Calculated properties

We ran DFT (r2SCAN) on V2CrGa [P4/mmm, tetragonal] and found that its energy above hull is 73 meV/atom, its cohesive energy is 4.06 eV/atom, its states at Fermi level is 0.68 per eV per atom, its unenhanced Sommerfeld coefficient is 6.44 mJ/(mol K²) and its density is 6.82 g/cm³.
We ran r2SCAN+rVV10 on Tl2CuS6 [C2/c, monoclinic] and found that its energy above hull is 109 meV/atom, its cohesive energy is 3.15 eV/atom, its states at Fermi level is 0.32 per eV per atom, its unenhanced Sommerfeld coefficient is 6.66 mJ/(mol K²), its density is 4.16 g/cm³ and its formation energy with spin-orbit coupling is -0.082 eV/atom.
When Cr3Co [Pm-3n, cubic] is calculated with PBEsol+DMFT, the electronic heat capacity coefficient γ is 26.332 mJ/(mol K²).
When La3Y5Se8 [R-3m] is calculated with r2SCAN+rVV10, the energy above hull is 9 meV/atom, the cohesive energy is 5.63 eV/atom, the states at Fermi level is 0.50 per eV per atom, the unenhanced Sommerfeld coefficient is 19.0 mJ/(mol K²) and the density is 6.14 g/cm³.
We ran DFT (r2SCAN) on Sr2In3Ga [Cm] and found that its energy above hull is 46 meV/atom, its cohesive energy is 2.84 eV/atom, its states at Fermi level is 0.26 per eV per atom, its unenhanced Sommerfeld coefficient is 3.66 mJ/(mol K²) and its density is 5.76 g/cm³.
When Rh2CuAl [P4/mmm, tetragonal] is calculated with PBEsol+DMFT, the electronic heat capacity coefficient γ is 12.684 mJ/(mol K²).
We ran PBEsol+DMFT on Co5RuGe2Si [Amm2, orthorhombic] and found that its electronic heat capacity coefficient γ is 94.23 mJ/(mol K²).
When BaAg2GeTe4 [I222, orthorhombic] is calculated with r2SCAN+rVV10, the energy above hull is 18 meV/atom, the cohesive energy is 3.42 eV/atom, the states at Fermi level is 0.05 per eV per atom, the unenhanced Sommerfeld coefficient is 0.88 mJ/(mol K²), the density is 6.08 g/cm³ and the formation energy with spin-orbit coupling is -0.587 eV/atom.
When Ta5Mn4Ni [P4/mmm] (+3% biaxial strain in the (001) plane, other dimensions held) is calculated with PBEsol+DMFT, the electronic heat capacity coefficient γ is 20.22 mJ/(mol K²).
When PdRh2Se4 [C2/m] is calculated with DFT (r2SCAN), the energy above hull is 46 meV/atom, the cohesive energy is 4.02 eV/atom, the states at Fermi level is 0.52 per eV per atom, the unenhanced Sommerfeld coefficient is 8.54 mJ/(mol K²) and the density is 7.73 g/cm³.
We ran DFT (r2SCAN) on FeB-type zirconium monogermanide (ZrGe) and found that its vibrational entropy (50 K) is 4.0 J/(mol K), its vibrational entropy (100 K) is 18.0 J/(mol K), its vibrational entropy (200 K) is 43.8 J/(mol K), its vibrational entropy (298 K) is 62.0 J/(mol K), its vibrational entropy (600 K) is 95.6 J/(mol K) and its vibrational entropy (1000 K) is 120.8 J/(mol K).
When Y2ScIn [P4/mmm, tetragonal] is calculated with DFT (r2SCAN), the energy above hull is 42 meV/atom, the cohesive energy is 4.00 eV/atom, the states at Fermi level is 0.78 per eV per atom, the unenhanced Sommerfeld coefficient is 7.32 mJ/(mol K²) and the density is 5.17 g/cm³.
When PtPd2 [I4/mmm, tetragonal] is calculated with DFT (r2SCAN), the lowest optical phonon at the zone centre (negative if imaginary) is 111.8 cm⁻¹, the mean linear thermal expansion coefficient at 300 K is 10.77 10⁻⁶/K, the mean Grüneisen parameter at 300 K is 2.498, the heat capacity at constant pressure at 300 K is 77.40 J/(mol K) and the entropy at 298.15 K is 116.70 J/(mol K).
We ran r2SCAN+rVV10 on BaAsSe3 [P21/c] and found that its vibrational entropy (50 K) is 38.5 J/(mol K), its vibrational entropy (100 K) is 91.0 J/(mol K), its vibrational entropy (200 K) is 162.5 J/(mol K), its vibrational entropy (298 K) is 209.0 J/(mol K), its vibrational entropy (600 K) is 294.0 J/(mol K) and its vibrational entropy (1000 K) is 357.5 J/(mol K).
When Fr2TcF6 [P-3m1, trigonal] is calculated with DFT (r2SCAN), the vibrational entropy (50 K) is 63.0 J/(mol K), the vibrational entropy (100 K) is 135.0 J/(mol K), the vibrational entropy (200 K) is 239.4 J/(mol K), the vibrational entropy (298 K) is 314.1 J/(mol K), the vibrational entropy (600 K) is 459.0 J/(mol K) and the vibrational entropy (1000 K) is 570.6 J/(mol K).
We ran DFT (r2SCAN) on SrAl3 [P63/mmc, hexagonal] and found that its energy above hull is 43 meV/atom, its cohesive energy is 3.37 eV/atom, its states at Fermi level is 0.42 per eV per atom, its unenhanced Sommerfeld coefficient is 3.96 mJ/(mol K²) and its density is 3.19 g/cm³.
We ran DFT (r2SCAN) on HfAu4Zn3 [P4/mmm, tetragonal] and found that its energy above hull is 51 meV/atom, its cohesive energy is 3.36 eV/atom, its states at Fermi level is 0.37 per eV per atom, its unenhanced Sommerfeld coefficient is 7.04 mJ/(mol K²), its density is 14.46 g/cm³ and its formation energy with spin-orbit coupling is -0.319 eV/atom.
We ran PBEsol+DMFT on W5Mo [P-3m1, trigonal] (in the Ta5Mo lattice) and found that its electronic heat capacity coefficient γ is 7.176 mJ/(mol K²).
When Nb4CS5 [C2/m, monoclinic] is calculated with DFT (r2SCAN), the energy above hull is 57 meV/atom, the cohesive energy is 5.96 eV/atom, the states at Fermi level is 0.20 per eV per atom, the unenhanced Sommerfeld coefficient is 4.7 mJ/(mol K²) and the density is 5.19 g/cm³.
We ran a learned potential, quasi-harmonic to first order, at constant pressure, without any electrons' part, on a structure that the potential relaxed and DFT didn't on Al2TeO6 [P42/mnm] and found that its heat capacity at constant pressure at 300 K by a learned potential is 145.8 J/(mol K).
We ran r2SCAN+U on CaV2O5 [Pmmn, orthorhombic] and found that its isochoric heat capacity (50 K) is 16.0 J/(mol K), its isochoric heat capacity (100 K) is 55.2 J/(mol K), its isochoric heat capacity (200 K) is 114.4 J/(mol K), its isochoric heat capacity (298 K) is 146.4 J/(mol K), its isochoric heat capacity (600 K) is 181.6 J/(mol K) and its isochoric heat capacity (1000 K) is 192.8 J/(mol K).
We ran DFT (r2SCAN) on Sr2Ag [C2/m, monoclinic] and found that its energy above hull is 26 meV/atom, its cohesive energy is 2.32 eV/atom, its states at Fermi level is 0.79 per eV per atom, its unenhanced Sommerfeld coefficient is 5.61 mJ/(mol K²) and its density is 3.86 g/cm³.
We ran r2SCAN+rVV10 on Si0.47C0.53:H glass (34 at.% H, 2.326 g/cc) (remark: a learned potential made the glass) and found that its vibrational entropy at 300 K is 0.967 k_B per atom and its zero-point energy is 164 meV/atom.
We ran DFT (r2SCAN) on BaRh2Zn2 [Fddd, orthorhombic] and found that its energy above hull is 72 meV/atom, its cohesive energy is 3.52 eV/atom, its states at Fermi level is 0.36 per eV per atom, its unenhanced Sommerfeld coefficient is 4.20 mJ/(mol K²) and its density is 7.58 g/cm³.